formula & space group & case & theory & remark & static ε$_r$ & observed \\
\hline
selenate jarosite KFe$_3$(SeO$_4$)$_2$(OH)$_6$ & - & - & r2SCAN+U and HSE06 & - & 8 & - \\
Ag5(BF4)F4 & I-4 & - & r2SCAN & - & 10 & - \\
BaCaBiBr & R-3m & - & r2SCAN+D4 & - & 10 & - \\
CuInSiS$_4$ & #82 & (001) in-plane biaxial strain of +1%, no out-of-plane cell relaxation & r2SCAN & - & 9 & - \\
wurtzite gallium(III) nitride & - & (10$\bar{1}$0) in-plane biaxial strain of +3%, no out-of-plane cell relaxation & PBEsol & - & 12 & unstrained GaN (hexagonal, P63mc): static permittivity = 9 (298 K) \\
monoclinic fergusonite lutetium orthoniobate & - & - & r2SCAN & - & 20 & static permittivity = 17.4 (ceramic, microwave frequency (GHz)) \\
In$_2$TiF$_6$ & #12 & [001], [010] shear strain component = +4.5% & r2SCAN & doubtful: it relaxed to a cell whose proportions differ from the given one's by over 8% & 26 & - \\
CdAs & Pbca & - & r2SCAN & - & 28 & - \\